Simulation summary

tetragonal MoTa2Ti [P4/mmm] / r²SCAN / spectral width of the indefinite-permittivity range 0.00 eV / mean imaginary part of the interband dielectric function from 800 to 2500 nm 45
triclinic TiLi2KCl6 [P-1] / r²SCAN+U+rVV10 / absolute value of eQV_zz/h at the lithium nucleus 0.010 MHz / highest-frequency Li NQR line 0.005 MHz / EFG Vzz (Ti) 9.01 ×10²¹ V/m² / Ti quadrupolar asymmetry parameter ηQ 0.11 / absolute value of eQV_zz/h at the titanium nucleus 53.8 MHz / highest-frequency Ti NQR line 11.5 MHz
orthorhombic CdBa2O3 [Immm] / a learned potential, on a structure that the potential relaxed and DFT didn't / MLIP-relaxed volume (no DFT relaxation) 18.45 Å3/atom / formation energy from a machine-learning potential on its own relaxed structure without DFT relaxation -2.303 eV/atom / energy relative to competing phases from a machine-learning potential, on a geometry optimized with the potential but not with DFT 80 meV/atom
KMg4SbBi2 [P4/mmm], +2.4% uniaxial strain along [001] / PBEsol+D3(BJ) / min. optical phonon freq. at Γ (imag. as negative) 43.96 cm⁻¹
rhombohedral Bi2Sb2Te3 [R-3m] / r²SCAN+rVV10 / Re(ε) at 633 nm -18 / Im(ε) at 633 nm 47
tetragonal MgLa14Ca [P4/mmm] / r²SCAN / net magnetic moment μ 0.00 μB per atom
hexagonal Ga3RhTa2 [P63/mmc] / r²SCAN / Re(ε) at 633 nm 1.8 / Im(ε) at 633 nm 18
RbRhNpS3 [P21/m] / r²SCAN+rVV10 / net magnetic moment μ 0.00 μB per atom
stannite-type copper zinc tin selenide, at 300 K / r²SCAN / wavenumber below which vibrational modes carry 50% of the heat current 28 cm⁻¹ / wavenumber below which vibrational modes carry 90% of the heat current 75 cm⁻¹
trigonal BaPtAs2O8 [P-3] / r²SCAN / √⟨u²⟩ per Cartesian component for Ba at 0 K 0.041 angstrom / √⟨u²⟩ per Cartesian component for Pt at 0 K 0.027 angstrom / √⟨u²⟩ per Cartesian component for As at 0 K 0.035 angstrom / √⟨u²⟩ per Cartesian component for O at 0 K 0.060 angstrom
CuIn2SbO6 [R3] / r²SCAN / EFG Vzz (Cu) 12.0 ×10²¹ V/m² / Cu quadrupolar asymmetry parameter ηQ 0.00 / absolute value of eQV_zz/h at the copper nucleus 63.6 MHz / highest-frequency Cu NQR line 31.8 MHz / EFG Vzz (Sb) 2.70 ×10²¹ V/m² / Sb quadrupolar asymmetry parameter ηQ 0.00
YInSe3 [P3m1], at 300 K / r²SCAN+rVV10 / wavenumber below which vibrational modes carry 50% of the heat current 44 cm⁻¹ / wavenumber below which vibrational modes carry 90% of the heat current 77 cm⁻¹